At the BLYP level, Pt7Cu (space group Fm-3m) shows an electronic density of states near the Fermi level (within about 0.4 eV) of 1.178 states/eV per atom.

According to PBEsol, hexagonal MnGa₂Al₆ (space group P6̄2m, no. 189) (P6̄2m ordering, 0% unlike pairs) has an electronic density of states near the Fermi level (within about 0.4 eV) of 0.405 states/eV per atom.

At the PBEsol level, hexagonal Sc₅Ge₃ (space group P6₃/mcm, no. 193) (under biaxial strain of +1.5% in the (0001) plane) (remark: doubtful: the average over energy may be far from the value at the Fermi level itself, and can even change the other way) shows an electronic density of states near the Fermi level (within about 0.4 eV) of 0.713 states/eV per atom.

According to WC, tetragonal LaAg₂Al₂ (space group I4/mmm, no. 139) has an electronic density of states near the Fermi level (within about 0.4 eV) of 0.647 states/eV per atom.

At the optB86b-vdW level, trigonal Pb₇Ga₂ (space group P3̄1m, no. 162) shows an electronic density of states near the Fermi level (within about 0.4 eV) of 0.473 states/eV per atom.

At the HSE06 level, monoclinic Pd₆Se₇Cl (space group P2₁/m, no. 11) (dopant pair: middle) shows an electronic density of states near the Fermi level (within about 0.4 eV) of 0.346 states/eV per atom.

According to LDA, Cu substituting for Pd in Ti6PdAu (space group Pm-3) (1 in 4) has an electronic density of states near the Fermi level (within about 0.4 eV) of 1.247 states/eV per atom.

According to r2SCAN+D4+SOC, a neutral vacancy on the N sublattice in tetragonal Ba₄Zn₄N (space group I4/mmm, no. 139) (periodic cell with 36 atoms) has an electronic density of states near the Fermi level (within about 0.4 eV) of 0.724 states/eV per atom.

At the optB88-vdW level, MoWPt4Co2 (space group Amm2) (1 + 1 superlattice) shows an electronic density of states near the Fermi level (within about 0.4 eV) of 0.984 states/eV per atom, a spin polarization P close to the Fermi level of -11.85 % and a largest on-site spin moment of 0.418 μB.

At the HSE06 level, tetragonal CeFeCoP₂ (space group I4̄m2, no. 119) shows an electronic density of states near the Fermi level (within about 0.4 eV) of 0.564 states/eV per atom.

At the HSE06 level, a Sb dopant on a Ru site in CsCl-type VRu (1 in every 16 substituted) shows an electronic density of states near the Fermi level (within about 0.4 eV) of 0.698 states/eV per atom.

According to TM, 3R-TaSe2 (space group R3m) has an electronic density of states near the Fermi level (within about 0.4 eV) of 0.648 states/eV per atom.

At the HSE06 level, tetragonal Ag₂GaO₄ (space group I4₁/a, no. 88) shows an electronic density of states near the Fermi level (within about 0.4 eV) of 0.320 states/eV per atom.

According to r2SCAN+rVV10+SOC, monoclinic La₄FeCuCo₂Ge₈ (space group Cm, no. 8) (at p = 5 GPa) has an electronic density of states near the Fermi level (within about 0.4 eV) of 0.492 states/eV per atom.

At the HISS level, Sc2AgGa (space group P4/mmm) shows an electronic density of states near the Fermi level (within about 0.4 eV) of 0.441 states/eV per atom.

At the LDA level, a Li dopant on an Ag site in orthorhombic Ba₂AgZn₃ (space group Fmmm, no. 69) (1 in every 4 substituted) shows an electronic density of states near the Fermi level (within about 0.4 eV) of 0.668 states/eV per atom.

According to PBEsol, triclinic HfZrSi₄ (space group P1̄, no. 2) has an electronic density of states near the Fermi level (within about 0.4 eV) of 0.276 states/eV per atom, a Hill-averaged shear modulus GH of 102.1 GPa, a VRH Young's modulus of 245.4 GPa, a highest phonon frequency at q = 0 for the cell used in the calculation of 445.3 cm-1, a HfSi₂–ZrSi₂ mixing energy (Cmcm endmembers as reference) of -0.242 meV atom⁻¹ and a Poisson's ratio (Voigt–Reuss–Hill average) of 0.202.

According to r2SCAN+SOC, hexagonal Ag₃In (space group P6₃/mmc, no. 194) (remark: doubtful) has an electronic density of states near the Fermi level (within about 0.4 eV) of 0.307 states/eV per atom.

At the r2SCAN+SOC level, orthorhombic Hf₂Pd₃PtAu₂ (space group C222, no. 21) shows an electronic density of states near the Fermi level (within about 0.4 eV) of 0.286 states/eV per atom.

According to MGGAC, a neutral vacancy on the In sublattice in cubic YNi₄In (space group F4̄3m, no. 216) (periodic cell with 24 atoms) has an electronic density of states near the Fermi level (within about 0.4 eV) of 0.775 states/eV per atom.

According to GAM, tetragonal Ba₇BiSb₂O₂ (space group I4/mmm, no. 139) has an electronic density of states near the Fermi level (within about 0.4 eV) of 0.499 states/eV per atom.

According to r²SCAN, tetragonal SrCaMg₂Cu₄ (space group P4/mmm, no. 123) (+2% [100] uniaxial strain, lateral dimensions fixed) has an electronic density of states near the Fermi level (within about 0.4 eV) of 0.410 states/eV per atom, a strain energy per atom of 1.257 meV atom⁻¹ and an applied uniaxial stress (σ > 0 for tension) of 1.417 GPa.

According to SCAN+rVV10, hexagonal Ta₃TiV₂N₆ (space group P6̄, no. 174) has an electronic density of states near the Fermi level (within about 0.4 eV) of 0.167 states/eV per atom.

At the r2SCAN+SOC level, a neutral vacancy on the Ge sublattice (9-fold site) in orthorhombic Y₅Ge₃ (space group Fmmm, no. 69) (periodic cell with 32 atoms) shows an electronic density of states near the Fermi level (within about 0.4 eV) of 0.937 states/eV per atom.